{"compound": "tetragonal Al7ZnBa2", "space_group": "P-4m2, #115", "method": "r2SCAN", "occupation n_5p per Ba atom": 5.9, "centre of gravity of the occupied Ba 5p states with respect to the Fermi energy [eV]": -13.43, "occupation n_3d per Zn atom": 10, "centre of gravity of the occupied Zn 3d states with respect to the Fermi energy [eV]": -7.32, "occupation n_3p per Al atom": 2.5, "centre of gravity of the occupied Al 3p states with respect to the Fermi energy [eV]": -2.71}
{"compound": "triclinic VHg2CsCl8", "space_group": "P-1, #2", "method": "r2SCAN+rVV10", "occupation n_5p per Cs atom": 6.0, "normalized first moment of the occupied Cs 5p projected density of states about the VBM [eV]": -7.15, "occupation n_5d per Hg atom": 10, "normalized first moment of the occupied Hg 5d projected density of states about the VBM [eV]": -6.25, "occupation n_3d per V atom": 3.4, "normalized first moment of the occupied V 3d projected density of states about the VBM [eV]": -1.87}
{"compound": "tetragonal PtNiNbTa", "space_group": "P4mm, #99", "method": "r2SCAN", "occupation n_5d per Ta atom": 3.9, "centre of gravity of the occupied Ta 5d states with respect to the Fermi energy [eV]": -2.96, "occupation n_4d per Nb atom": 4.3, "centre of gravity of the occupied Nb 4d states with respect to the Fermi energy [eV]": -2.65, "occupation n_3d per Ni atom": 8.8, "centre of gravity of the occupied Ni 3d states with respect to the Fermi energy [eV]": -2.08}
{"compound": "CsRbGa2I8", "space_group": "R-3", "method": "r2SCAN+rVV10", "occupation n_4p per Ga atom": 1.8, "occupation n_5p per I atom": 5.3, "normalized first moment of the occupied I 5p projected density of states about the VBM [eV]": -1.14}
{"compound": "Ir2Cu3Zn4", "space_group": "C2/m", "method": "r2SCAN", "occupation n_5d per Ir atom": 8.6, "centre of gravity of the occupied Ir 5d states with respect to the Fermi energy [eV]": -2.45, "occupation n_3d per Cu atom": 9.8, "centre of gravity of the occupied Cu 3d states with respect to the Fermi energy [eV]": -3.02, "occupation n_3d per Zn atom": 10, "centre of gravity of the occupied Zn 3d states with respect to the Fermi energy [eV]": -7.43}
{"compound": "orthorhombic Bi8AgBa4", "space_group": "Pmm2, #25", "method": "r2SCAN+rVV10", "occupation n_6p per Bi atom": 3.8, "centre of gravity of the occupied Bi 6p states with respect to the Fermi energy [eV]": -2.21}
{"compound": "CuAg2Au2Zn", "space_group": "Pmc21", "method": "r2SCAN", "occupation n_3d per Zn atom": 10, "centre of gravity of the occupied Zn 3d states with respect to the Fermi energy [eV]": -7.75}
{"compound": "monoclinic Sn2CaCl6", "space_group": "P21/c, #14", "method": "r2SCAN+rVV10", "occupation n_5s per Sn atom": 1.9, "normalized first moment of the occupied Sn 5s projected density of states about the VBM [eV]": -4.20, "occupation n_5p per Sn atom": 1.3, "occupation n_3p per Cl atom": 5.5, "normalized first moment of the occupied Cl 3p projected density of states about the VBM [eV]": -2.29}
{"compound": "Sr2PdIn6", "space_group": "P-3m1", "method": "r2SCAN", "occupation n_4d per Pd atom": 9.4, "centre of gravity of the occupied Pd 4d states with respect to the Fermi energy [eV]": -3.00, "occupation n_5s per In atom": 1.3, "centre of gravity of the occupied In 5s states with respect to the Fermi energy [eV]": -5.26, "occupation n_5p per In atom": 2.2, "centre of gravity of the occupied In 5p states with respect to the Fermi energy [eV]": -2.59}
{"compound": "kesterite CZGS", "space_group": "I-4, #82", "method": "r2SCAN", "occupation n_3d per Cu atom": 9.8, "normalized first moment of the occupied Cu 3d projected density of states about the VBM [eV]": -1.88, "occupation n_3d per Zn atom": 10, "normalized first moment of the occupied Zn 3d projected density of states about the VBM [eV]": -7.39, "occupation n_4s per Ge atom": 1.3, "normalized first moment of the occupied Ge 4s projected density of states about the VBM [eV]": -10.94}
{"compound": "monoclinic RuAcLa3", "space_group": "C2/m, #12", "method": "r2SCAN", "occupation n_5f per Ac atom": 0.2, "centre of gravity of the occupied Ac 5f states with respect to the Fermi energy [eV]": -1.31, "occupation n_4d per Ru atom": 7.3, "centre of gravity of the occupied Ru 4d states with respect to the Fermi energy [eV]": -2.38}
{"compound": "orthorhombic ordered Sc3.5Ga1.5N", "space_group": "Cmmm, #65", "method": "r2SCAN", "occupation n_3d per Sc atom": 1.7, "centre of gravity of the occupied Sc 3d states with respect to the Fermi energy [eV]": -2.20, "occupation n_4s per Ga atom": 1.2, "centre of gravity of the occupied Ga 4s states with respect to the Fermi energy [eV]": -6.49, "occupation n_4p per Ga atom": 2.7, "centre of gravity of the occupied Ga 4p states with respect to the Fermi energy [eV]": -1.97}
{"compound": "rhombohedral Pt3Y2Ge", "space_group": "R-3m, #166", "method": "r2SCAN", "occupation n_4d per Y atom": 2.1, "centre of gravity of the occupied Y 4d states with respect to the Fermi energy [eV]": -3.04, "occupation n_5d per Pt atom": 8.9, "centre of gravity of the occupied Pt 5d states with respect to the Fermi energy [eV]": -3.96, "occupation n_4s per Ge atom": 1.4, "centre of gravity of the occupied Ge 4s states with respect to the Fermi energy [eV]": -9.53}
{"compound": "tetragonal Ir2NbTiLa", "space_group": "I-4m2, #119", "method": "r2SCAN", "occupation n_4d per Nb atom": 4.2, "centre of gravity of the occupied Nb 4d states with respect to the Fermi energy [eV]": -2.71, "occupation n_5d per Ir atom": 7.9, "centre of gravity of the occupied Ir 5d states with respect to the Fermi energy [eV]": -3.44}
{"compound": "Sr2GaCmO5", "space_group": "Fmmm", "method": "r2SCAN", "occupation n_4s per Ga atom": 0.5, "normalized first moment of the occupied Ga 4s projected density of states about the VBM [eV]": -5.93, "occupation n_4p per Ga atom": 0.8, "normalized first moment of the occupied Ga 4p projected density of states about the VBM [eV]": -3.84, "Cm 6d orbital occupancy per atom": 1.2, "mean energy of filled Cm 6d states referenced to the top of the valence band [eV]": -2.75}
{"compound": "hexagonal Rh6BaSiSb3", "space_group": "P-6m2, #187", "method": "r2SCAN", "occupation n_5s per Sb atom": 1.6, "centre of gravity of the occupied Sb 5s states with respect to the Fermi energy [eV]": -10.32, "occupation n_5p per Sb atom": 3.4, "centre of gravity of the occupied Sb 5p states with respect to the Fermi energy [eV]": -4.25}